compound, functional, remark, result
P63/mmc Re(10-10) on F-43m BP(100), r²SCAN+rVV10 with HSE06 band edges, this method failed a lab check: a barrier's change between two metals on one substrate, electron barrier 1.15 eV; hole barrier 0.799 eV
Co2FeAl(110) contact to CuInSe2(110), r²SCAN+rVV10 with HSE06 band edges, this method failed a lab check: a barrier's change between two metals on one substrate, electron barrier -0.376 eV; hole barrier 1.12 eV
AlGaN2(000-1) with a Pd3Sn overlayer, r²SCAN with HSE06 band edges, this method failed its lab check, electron barrier 2.99 eV; hole barrier 1.19 eV
ZnTiO3(0001) with a Ni(111) overlayer, r²SCAN+rVV10 with HSE06 band edges, -, electron barrier 2.03 eV